Calculated properties

SeOCl2 (P21/c) / r2SCAN+rVV10 / electron density of states mass: 1.8 m_e / effective density of conduction states at 300 K: 6.2e+19 per cm³ / distance to the next conduction band: 0.00 eV / hole mass: 5.7 m_e / hole density of states mass: 12 m_e / effective density of valence states at 300 K: 1.1e+21 per cm³
CuLiGe (#187) / r²SCAN / volume: 14.2 Å³ per atom
Sn$_{2}$InCuO$_{6}$ (#146), -1.5% strain applied along the [0001] axis / PET-OMat-S (machine-learned potential) / energy relative to the unstrained cell: 0.974 meV/atom / uniaxial stress, positive in tension: -1.550 GPa
BaAs$_{2}$P (#12) / r2SCAN with spin–orbit coupling (remark: The undoped crystal's own electrons and holes change the coefficient by 10 μV/K or more up to 10¹⁸ per cm³ at 600 K and up to 10¹⁹ at 900 K, and the second set's often at heavier doping and lower temperature too. Those values, of which some even have their sign reversed, hang on the gap, and on giving electrons and holes the same relaxation time. r2SCAN usually makes a gap too narrow. HSE06 gives these bands a gap of 0.91 eV) / undoped Seebeck coefficient (300 K): -145 μV/K / undoped Seebeck coefficient (600 K): -139 μV/K / undoped Seebeck coefficient (900 K): -165 μV/K
CoBiSeO$_{6}$ (#163), (10-10)-oriented surface, terminated by half a plane of Bi$_{2}$O$_{4}$, with CoSe beneath, from the bulk band edges / r2SCAN+U / surface ionization energy: 6.64 eV
Al$_{3}$Au$_{2}$Ti$_{3}$ (#47) / r²SCAN / plasma frequency: 2.63 eV / rms Fermi velocity: 3.22 ×10⁵ m/s / resistivity times mean free path: 26.2 ×10⁻¹⁶ Ω m² / lowest plasma frequency: 2.19 eV / highest plasma frequency: 3.22 eV / resistivity times mean free path along best axis: 17.7 ×10⁻¹⁶ Ω m²
2H-NbS$_{2}$ / mTASK / density of states within about 0.4 eV of the Fermi level: 0.651 states/eV per atom
MnN (#189) / SevenNet-0 (machine-learned potential) (remark: without LO-TO splitting) / highest zone-center phonon frequency: 530 cm⁻¹
LaPd6Sb3 (P1) / r²SCAN / plasma frequency: 2.81 eV / rms Fermi velocity: 3.59 ×10⁵ m/s / resistivity times mean free path: 23.9 ×10⁻¹⁶ Ω m² / lowest plasma frequency: 2.40 eV / highest plasma frequency: 3.22 eV / resistivity times mean free path along best axis: 18.7 ×10⁻¹⁶ Ω m²
Pt$_{8}$Co (#139) / r²SCAN / rms displacement at 298 K (Co, c): 0.076 Å / rms displacement at 298 K (Co, perpendicular to c): 0.077 Å / rms displacement at 298 K (Pt, c): 0.064 Å / rms displacement at 298 K (Pt, perpendicular to c): 0.065 Å
Y2CuCo3Ge4 (P-4m2), neutral B interstitial, 30-atom cell / r²SCAN (remark: doubtful) / net spin moment of the cell: 3.712 μB
KSn4(PO4)3 (R3c) / HSE06 / electronic permittivity: 3.19 / refractive index: 1.79 / birefringence: 0.011 / reflectance below the gap: 0.080 / electronic polarisability: 34.6 Å³ per formula unit